First-principles data

hexagonal Fe6 Ge3 Y2 (P-62m)
functional: r²SCAN
formation energy: -0.29 eV per atom

Sc4GaGeC2 (P-6m2)
functional: r²SCAN
plasma frequency: 4.42 eV
rms Fermi velocity: 7.54 ×10⁵ m/s
resistivity times mean free path: 22.6 ×10⁻¹⁶ Ω m²
lowest plasma frequency: 0.27 eV
highest plasma frequency: 5.41 eV
resistivity times mean free path along best axis: 15.1 ×10⁻¹⁶ Ω m²

monoclinic Ca1 F2 K1 Mg5 Na1 O22 Si8 (C2)
functional: r²SCAN
calculated band gap: 5.58 eV

monoclinic Ga3 In2 O7 (C2/m)
functional: r²SCAN
volume: 11.8 Å³ per atom

tetragonal Ag2 Cu1 Y3 (P4/mmm)
functional: r²SCAN
absorption of a small sphere in water (400 to 700 nm): 33 μm²/μm³
absorption of a small sphere in water (700 to 1350 nm): 7.0 μm²/μm³

tetragonal BST 50/50 (BaSrTi2O6) (I4mm)
functional: r2SCAN+rVV10
volume: 12.3 Å³ per atom

Mg4Cu3Ag (P4/mmm)
functional: r²SCAN
plasma frequency: 8.17 eV
rms Fermi velocity: 12.1 ×10⁵ m/s
resistivity times mean free path: 9.15 ×10⁻¹⁶ Ω m²
lowest plasma frequency: 7.96 eV
highest plasma frequency: 8.28 eV
resistivity times mean free path along best axis: 8.88 ×10⁻¹⁶ Ω m²

tetragonal Cl1 F6 Re1 Tl3 (P4/mbm)
functional: r²SCAN
electron effective mass: 0.59 electron masses

orthorhombic Ir1 Mg1 O4 (Pnc2), temp. 600 K
functional: r²SCAN
lattice thermal conductivity (a): 5.8 W/(m K)
lattice thermal conductivity (b): 8.8 W/(m K)
lattice thermal conductivity (c): 13 W/(m K)

Mg2RuH6 (Fm-3m), -1% uniaxial strain along [111]
functional: HSE06+BSE
refractive index at 589 nm with excitons: 2.409

rhombohedral Ir2 La6 Pt1 Rh1 (R3)
functional: r²SCAN
plasma frequency: 2.40 eV
rms Fermi velocity: 3.13 ×10⁵ m/s
resistivity times mean free path: 28.7 ×10⁻¹⁶ Ω m²
lowest plasma frequency: 2.38 eV
highest plasma frequency: 2.44 eV
resistivity times mean free path along best axis: 28.5 ×10⁻¹⁶ Ω m²

monoclinic F6 Na2 V1 (C2/m)
functional: HSE06
calculated least direct gap: 3.29 eV

triclinic C12H42Cl14N6Pb (P-1)
functional: r2SCAN+rVV10
volume: 11.1 Å³ per atom

α-zinc diphosphide (P4_32_12)
functional: r²SCAN
mean phonon frequency (Zn): 156 cm-1
mean phonon frequency (P): 320 cm-1

trigonal C2 Hf1 Ti2 (P3m1)
functional: WC
remark: doubtful: it includes the strain energy of another functional's geometry
formation energy: -0.73 eV per atom

tetragonal yttrium vanadate (YVO4) (I4_1/amd)
functional: HSE06 with spin-orbit coupling where it matters, over all directions
electron effective mass: 1.16 electron masses